crystal	symmetry	case	functional	result
HfSn2GeO8	Cmm2, orthorhombic	-	GAM	mean electron mass 0.29 m_e
Ba2MnB2O6	C2/m, monoclinic	ferromagnetic order	DFT-HSE06	largest spin moment on one atom 4.599 μB
TiRhPdAu	Pmmm	-	DFT-r2SCAN	nearest neighbours (Pd–Au) 2.71 Å; nearest neighbours (Ti–Rh) 2.71 Å
Bi2GeO5	Cmc21, orthorhombic	Ge(Bi), in the growth regime where the defect forms most readily	r2SCAN with HSE06 band edges	formation energy with Fermi level in mid gap 1.94 eV